At the r²SCAN+rVV10 level, hexagonal Ti(0001) grown on L-Mg₂NF(001), lattice match 3 shows a d_min (film–substrate) of 2.03 Å and an interface dipole of 2.50 eV.